{"compound": "hafnium titanium carbide HfTi2C3", "space_group": "P-3m1", "method": "DFT-r2SCAN", "permittivity at 633 nm (ε1)": 4.8, "permittivity at 633 nm (ε2)": 16}
{"compound": "La2RhPdP2", "space_group": "P-6m2", "method": "DFT-r2SCAN", "permittivity at 633 nm (ε1)": 2.0, "permittivity at 633 nm (ε2)": 12}
{"compound": "PdAsSe3", "space_group": "P21/m", "method": "r2SCAN+rVV10", "permittivity at 633 nm (ε1)": 5.6, "permittivity at 633 nm (ε2)": 26}
{"compound": "MgZrAu6", "space_group": "C2/m", "method": "DFT-r2SCAN", "permittivity at 633 nm (ε1)": -4.0, "permittivity at 633 nm (ε2)": 21}